[r2SCAN] beta-KSiH3 (space group Pnma): mean Bader charge (K) = 0.83 e, mean Bader charge (Si) = 1.37 e, mean Bader charge (H) = -0.73 e